Calculations on the (1 1 0) TiVFeCo surface [F-43m, cubic] (4.1 Å thick layer) with PBEsol+DMFT yield a Sommerfeld constant of 18.000 mJ/(mol K²). Calculations on LaRh2Si2N [I4/mmm, tetragonal] with PBEsol+DMFT yield a Sommerfeld constant of 4.962 mJ/(mol K²). Calculations on Y2IrRh [Fm-3m] with PBEsol+DMFT yield a Sommerfeld constant of 3.972 mJ/(mol K²). Calculations on LaRhIn2 [Cmcm, orthorhombic] with PBEsol+DMFT yield a Sommerfeld constant of 4.400 mJ/(mol K²). Calculations on vanadium diselenide (VSe2) [P6_3/mmc, hexagonal] with PBEsol+DMFT yield a Sommerfeld constant of 12.795 mJ/(mol K²). With PBEsol+DMFT, we obtain for TiVGe [P4/nmm] (+3.6% shear strain between [001] and [110]) a Sommerfeld constant of 5.670 mJ/(mol K²). With PBEsol+DMFT, we obtain for CaFeIrGe2 [I-4m2, tetragonal] (+1.5% equibiaxial strain in (100), other strain components zero) a Sommerfeld constant of 28.125 mJ/(mol K²). With PBEsol+DMFT, we obtain for Ni3Tl2SeS [R3m, rhombohedral] (with the lattice vectors of Pd3Tl2SeS) a Sommerfeld constant of 20.286 mJ/(mol K²). Calculations on the (11-20) CoCu6Al surface [R-3m, rhombohedral] (4.0 Å thick layer) with PBEsol+DMFT yield a Sommerfeld constant of 35.768 mJ/(mol K²). With PBEsol+DMFT, we obtain for NbPt2Al3 [P4/mmm] a Sommerfeld constant of 6.228 mJ/(mol K²). Calculations on a sheet of cobalt(II) selenide (CoSe) [R-3m, rhombohedral] (1-layer) with PBEsol+DMFT yield a Sommerfeld constant of 5.672 mJ/(mol K²). With PBEsol+DMFT, we obtain for Ta2TiCN2 [Ama2] a Sommerfeld constant of 6.114 mJ/(mol K²).